First-principles data

compound & symmetry & functional & result \\
\hline
IrPb & P6/mmm & r²SCAN & conventional cell volume 128.2 Å³; number of atoms in the cell 6 \\
RuWCN & P6$_3$mc & MACE-MPA-0 (machine-learned potential) & conventional cell volume (8 atoms) 81.16 Å³ \\